First-principles data

1. ordered Ga0.8Al0.2As0.4P0.6 (Imm2, no. 44): PET-OMat-S (machine-learned potential) lowest zone-center optical phonon frequency (negative if imaginary) 66.57 cm^-1, average lattice thermal conductivity at 300 K 30.06 W m-1 K-1, directionally averaged lattice thermal conductivity at 300 K without isotope scattering 30.82 W m-1 K-1
2. RbPu2F7 (Cmmm, no. 65): r²SCAN electron m* (∥ b) 9.8 m_e, electron effective mass along c 18 m_e, effective electron mass in the a direction 24 m_e
3. TlAgMn2Br6 (C2/c): r²SCAN+U+rVV10 ΔEf -0.94 eV per atom
4. YRhSb (P-62m): r²SCAN interband part of Im ε(ω) at a photon energy of 0.5 eV 4.8, interband part of Im ε(ω) at a photon energy of 0.75 eV 32, interband part of Im ε(ω) at a photon energy of 1 eV 18, interband part of Im ε(ω) at a photon energy of 1.25 eV 16, interband part of Im ε(ω) at a photon energy of 1.5 eV 21, interband part of Im ε(ω) at a photon energy of 2 eV 15
5. Hf3Rh2CuZn3 (P-62m, no. 189): r²SCAN hafnium electric field gradient (Vzz) 13.6 ×10²¹ V/m², Hf quadrupolar asymmetry parameter ηQ 0.43, magnitude of e²qQ/h at the Hf site 1108 MHz, maximum hafnium nuclear quadrupole resonance (NQR) frequency 233 MHz, rhodium electric field gradient (Vzz) 11.3 ×10²¹ V/m², Rh quadrupolar asymmetry parameter ηQ 0.00
6. Y3ScPt4Ag4 (Cm, no. 8), +2.4% uniaxial strain parallel to [100]: r²SCAN volume 19.9 Å³ per atom
7. BaGaGeH (P3m1, no. 156), valence-band holes: HSE06 + SOC (PF/τ)_max (300 K, abs(S) ≥ 100 μV/K) 4.7 ×10¹⁰ W/(m K² s), (PF/τ)_max (600 K, abs(S) ≥ 100 μV/K) 26 ×10¹⁰ W/(m K² s)
8. Al2NP (Pmc21, no. 26), -2% (010) biaxial strain: PBEsol lowest zone-center optical phonon frequency (negative if imaginary) 130.4 cm^-1, average lattice thermal conductivity at 300 K 51.85 W m-1 K-1, directionally averaged lattice thermal conductivity at 300 K without isotope scattering 51.86 W m-1 K-1
9. Sc5Bi4Se (I4/mmm, no. 139), (001) facet: r²SCAN (remark: on the second side of (001), next to Sc) r2SCAN activation energy for dissociation of adsorbed CO2 1.49 eV, r2SCAN CO2(g) dissociative chemisorption barrier 0.955 eV, transition-state energy ETS for dissociative adsorption of CO2 (r²SCAN) 0.95 eV
10. Sr2CuNSe (P4/mmm, no. 123): r²SCAN energy above the hull (EAH) 98 meV atom⁻¹, atomization energy per atom 4.14 eV per atom, density ρ 5.21 g/cm³
11. Ti2RhCu (P4/mmm, no. 123): r²SCAN interband part of Im ε(ω) at a photon energy of 3 eV 16, interband part of Im ε(ω) at a photon energy of 5 eV 14
12. Fe2Pt3Cu (P4/mmm): PBEsol cell parameter a 2.709 Å, c-axis lattice parameter 10.91 Å, density ρ 15.77 g/cm³, average nearest-neighbor distance ⟨dNN⟩ 2.630 Å, mean separation ⟨d⟩ between platinum and its 12 closest neighbors 2.664 Å
13. Y2Ni2Ge (C2/c, no. 15): r²SCAN Y 4d orbital occupancy per atom 2.2, occupied Y 4d band center relative to the Fermi level -2.36 eV, Ni 3d orbital occupancy per atom 8.9, occupied Ni 3d band center relative to the Fermi level -2.03 eV, Ge 4s orbital occupancy per atom 1.4, occupied Ge 4s band center relative to the Fermi level -9.20 eV
14. CoTi2WN5 (Cmc21): r²SCAN calculated minimum direct energy gap 0.75 eV
15. MgMn2S4 (Imma, no. 74): r²SCAN average Bader volume of Mg 5.6 Å^3, average Bader volume of Mn 10.2 Å^3, average Bader volume of S 26.5 Å^3
16. TaAu2Cu (P4/mmm, no. 123), neutral tantalum on the copper site, calculated in a cell of 32 atoms: r²SCAN+rVV10 D(E) averaged from about 0.4 eV below to about 0.4 eV above EF 0.566 states/eV per atom
17. hexagonal ZnIn2S4 (P-3m1), at 300 K: r²SCAN+rVV10 wavenumber below which vibrational modes carry 50% of the heat current 47 cm^-1, wavenumber below which vibrational modes carry 90% of the heat current 84 cm^-1
18. ordered Al0.75Ga0.25P0.5As0.25Sb0.25 (Pmm2, no. 25): SCAN me* 0.28 m_e
19. FrCuNiF6 (Imma): HSE06 calculated electronic band gap 0.90 eV
20. Y4Ag4Se3STe4 (Pm), +5.4% shear strain between [001] and [010]: PBEsol calculated electronic band gap 1.31 eV
21. Sc2TaRu5Si2 (P4/mbm, no. 127): r²SCAN unscreened Drude plasma frequency ħω_p 2.52 eV, smallest principal Drude plasma energy ħω_p 2.09 eV, lowest-energy plasmon 20.69 eV, solar absorptance αs (opaque) 51 %, daylight transmission at 10 nm thickness 18 %, energy width ΔE of the hyperbolic window 0.00 eV
22. LuInS2 (R3m, no. 160): N12 lowest zone-center optical phonon frequency (negative if imaginary) 34.22 cm^-1
23. CaSnS2F (P4/nmm), at 300 K: r²SCAN+rVV10 median heat-carrier MFP 10 nm, median group velocity vg of the heat carriers 2.6 km/s, median relaxation time of heat-carrying phonons 3.6 ps
24. Pt2GaGe (P21/m, no. 11): r²SCAN average Bader volume of Pt 19.7 Å^3, average Bader volume of Ga 12.0 Å^3, average Bader volume of Ge 13.3 Å^3
25. ScZr2Pd2 (P4/mbm, no. 127): r²SCAN resistivity × MFP, worst axis 19.9 ×10⁻¹⁶ Ω m²
26. RbInTe (P63mc), neutral In vacancy: r²SCAN+rVV10 ΔM_tot per vacancy 0.00 μB
27. sodium rhodizonate (NaC3O3): r²SCAN bulk/shear modulus ratio 2.78, longitudinal wave speed cL 4.39 km/s, vt 2.17 km/s, Debye sound velocity vD 2.43 km/s, Debye temperature θD 322 K, minimum lattice thermal conductivity 0.96 W m-1 K-1
28. TmCuSn (P63/mmc, no. 194), electrons as charge carriers: HSE06 (PF/τ)_max (300 K) 0.12 ×10¹⁰ W/(m K² s), (PF/τ)_max (600 K) 0.54 ×10¹⁰ W/(m K² s), (PF/τ)_max (900 K) 1.4 ×10¹⁰ W/(m K² s)
29. Rb4CeDy3S8 (R-3m, no. 166): r²SCAN+rVV10 ΔE to next VB (same spin) 2.02 eV, depth of the opposite-spin valence-band top below the VBM 1.99 eV
30. YMg3Pt2 (C2/m, no. 12): r²SCAN energy width ΔE of the hyperbolic window 0.00 eV, avg. Im ε_inter for λ from 800 to 2500 nm 45
31. ordered Hg0.25Cd0.75S (Pmn21, no. 31), T = 300 K: r²SCAN+rVV10 lattice thermal conductivity κL 1.7 W m-1 K-1, monoisotopic lattice thermal conductivity 1.7 W m-1 K-1, κL at 100 nm grain size 1.2 W m-1 K-1, phonon thermal diffusivity Dph 1.1 mm²/s, constant-volume heat capacity 1.53 MJ/(m³ K), anharmonic phonon linewidth as a percentage of phonon frequency (weighted by heat capacity) 2.3
32. Ca2Co2O5 (P4/mmm, no. 123): PBEsol (remark: not the ground state; doubtful) D(E) averaged from about 0.2 eV below to about 0.2 eV above EF 0.842 states/eV per atom, spin polarization near the Fermi level -69.82 %, largest local magnetic moment (spin contribution) 1.176 μB